Calculated properties

Within DFT (PBEsol), LaVN2 [P4/mmm] (remark: not the ground state) is found to have a cell volume V (4 atoms) of 55.54 Å³.
Within r2SCAN meta-GGA, LuCuSn [P6_3mc, #186] is found to have a cell volume V (6 atoms) of 122.4 Å³ and a volume per atom of 20.40 Å³.
Within r2SCAN meta-GGA, ErPdHg [P-62m] is found to have a unit cell volume of 187.2 Å³ and a number of atoms in the cell of 9.
Within PBE+D3(BJ), 2H-tungsten diselenide is found to have a unit cell volume of 119.2 Å³ and a number of formula units Z of 2.
Within r2SCAN meta-GGA, NaLi3H12Si8O24 [P1] is found to have a cell volume of 487.6 Å³ and a number of formula units Z of 1.
NbRh2 [Pnma, #62] was studied in r2SCAN meta-GGA, where its conventional cell volume equals 180.1 Å³, its number of formula units Z equals 4 and its volume per atom equals 15.01 Å³.
Within r2SCAN meta-GGA, SrFeN2 [P2_1/c, #14] is found to have a cell volume V of 230.7 Å³, a number of formula units Z of 4 and a volume per atom of 14.42 Å³.
Ti7GaN2 [Fm-3m, #225] was studied in MACE-MPA-0 (machine-learned potential), where its cell volume equals 566.9 Å³, its number of formula units Z equals 4 and its volume per atom equals 14.17 Å³.
GaSb (gallium antimonide) [P4/mmm, #123] was studied in MACE-MPA-0 (machine-learned potential), where its unit-cell volume equals 48.14 Å³ and its number of atoms in the cell equals 2.
Within r2SCAN meta-GGA, Hf3ReOs3Ir9 [Fm-3m, #225] is found to have a unit cell volume of 3863 Å³ and a number of formula units Z of 16.
AgBi2SbO6 [P-1, #2] was studied in r²SCAN+rVV10, where its conventional cell volume equals 586.4 Å³, its number of atoms in the cell equals 40 and its volume per atom equals 14.66 Å³.
Within r2SCAN meta-GGA, Ti3WCN3 [P4/mmm] is found to have a volume of the unit cell of 77.83 Å³ and a number of formula units Z of 1.
Within HSEsol, TiPtSi [P6_3mc, #186] is found to have a cell volume V (Z = 2) of 89.34 Å³ and a volume per atom of 14.89 Å³.
Within r2SCAN meta-GGA, Tl8Al [I4/mmm, #139] is found to have a volume of the unit cell (Z = 2) of 520.7 Å³.
Ti4MnPd3 [P4/mmm, #123] was studied in DFT (PBEsol), where its unit cell volume equals 116.0 Å³ and its number of atoms in the cell equals 8.
Within r2SCAN meta-GGA, TiPd [P4/nmm, #129] is found to have a conventional cell volume of 63.02 Å³ and a number of formula units Z of 2.
LuScO3 [C2/m] was studied in MACE-MPA-0 (machine-learned potential), where its unit-cell volume (Z = 4) equals 263.6 Å³ and its volume per atom equals 13.18 Å³.
Within DFT (PBEsol), PSeO [I4/mmm, #139] is found to have a cell volume V (12 atoms) of 175.1 Å³.
Al2SeSCl2 [Cm, #8] was studied in r²SCAN+rVV10, where its cell volume V (12 atoms) equals 298.7 Å³ and its volume per atom equals 24.89 Å³.
Within DFT (PBEsol), Ag2CuAl [P4/mmm, #123] is found to have a conventional cell volume of 59.42 Å³, a number of formula units Z of 1 and a volume per atom of 14.85 Å³.
Within SevenNet-l3i5 (machine-learned potential), CoCuAl3 [P3m1, #156] is found to have a unit-cell volume of 71.01 Å³ and a number of atoms in the cell of 5.
Within HSE06 hybrid DFT, ScInO3 [Pnma, #62] is found to have a unit-cell volume of 238.4 Å³ and a number of formula units Z of 4.
CdTe (cadmium telluride) [R3m, #160] was studied in MACE-MPA-0 (machine-learned potential), where its volume of the conventional unit cell (hexagonal axes, Z = 9) equals 663.2 Å³ and its volume per atom equals 36.84 Å³.
Within r2SCAN meta-GGA, Al2Te3 (aluminium telluride) [Cc, #9] is found to have a unit-cell volume of 654.6 Å³ and a number of atoms in the cell of 20.